First-principles data

Q: What does DFT-r2SCAN give for Y4Cu3Ga (space group R-3m)?
A: The energy above hull is 39 meV/atom, the cohesive energy is 4.21 eV/atom, the states at Fermi level is 0.63 per eV per atom, the unenhanced Sommerfeld coefficient is 11.84 mJ/(mol K²) and the density is 6.00 g/cm³.

Q: What does DFT-r2SCAN give for Er2Pd2Pb (space group P4/mbm) (remark: 4f levels left out)?
A: The energy above hull is 0.0 meV/atom, the states at Fermi level is 0.53 per eV per atom, the unenhanced Sommerfeld coefficient is 6.20 mJ/(mol K²), the density is 11.56 g/cm³ and the formation energy with spin-orbit coupling is -0.921 eV/atom.

Q: What does DFT-r2SCAN give for YTiGe4 (space group Amm2)?
A: The energy above hull is 46 meV/atom, the cohesive energy is 4.57 eV/atom, the states at Fermi level is 0.30 per eV per atom, the unenhanced Sommerfeld coefficient is 4.32 mJ/(mol K²) and the density is 6.33 g/cm³.

Q: What does DFT-r2SCAN give for Zr6SnN (space group R-3)?
A: The energy above hull is 51 meV/atom, the cohesive energy is 5.95 eV/atom, the states at Fermi level is 0.51 per eV per atom, the unenhanced Sommerfeld coefficient is 9.68 mJ/(mol K²), the density is 6.86 g/cm³ and the formation energy with spin-orbit coupling is -0.680 eV/atom.